Simulation summary

FeRuPt4Ni4 (P4mm) by rMS-RPBEl (remark: another spin order may be lower) -> total magnetic moment per formula unit 7.23 μB
Gd4SbSe3 (I4/mmm) by r2SCAN+rVV10 (remark: the magnetic order is undecided) -> net magnetic moment 0.00 μB per formula unit
Pd3Pb (Pm-3m) by r2SCAN meta-GGA -> total spin moment 0.00 μB per formula unit
NaFeH4 (Cmmm) by r2SCAN+rVV10 (remark: another spin order may be lower) -> total magnetic moment per formula unit 1.91 μB
H-type La2Si2O7 by r2SCAN meta-GGA -> magnetic moment per formula unit 0.00 μB
Cs2In2Mn2O7 (P-31m) by PBE+U (remark: another spin order may be lower) -> net moment 8.00 μB per formula unit
GaMo2O6 (Pc) by r2SCAN+U -> magnetic moment 0.00 μB per formula unit
PtSO4 (C2/c) by r2SCAN meta-GGA -> net magnetic moment per formula unit 0.00 μB